Simulation summary

r2SCAN gives YRu₂Ge₂B (space group P4/mmm) an E_above_hull of 91 meV atom⁻¹, a cohesion energy of 5.67 eV atom⁻¹, an electronic density of states at the Fermi level N(EF) of 0.41 per eV per atom, a bare Sommerfeld coefficient of 5.82 mJ/(mol K²) and a ρ_calc of 7.97 g cm⁻³.